DFT results

Compound  Space group  Theory  Threshold energy for direct absorption of 1 per micrometer [eV]  Theoretical offset of the absorption onset above the band gap [eV]  Threshold energy for direct absorption of 10 per micrometer [eV]  Direct contribution to the absorption coefficient at 589 nm [per μm]  Limiting efficiency of a 0.5-micrometre-thick solar cell based on the direct absorption spectrum [%]
KAgGaF₆  C2  r2SCAN shifted to the HSE06 gap  2.78  0.08  4.57  0.00  3.1
C₄H₉NaO₇  P-1  r2SCAN+rVV10 shifted to the HSE06 gap  4.72  0.22  4.92  0.00  0.0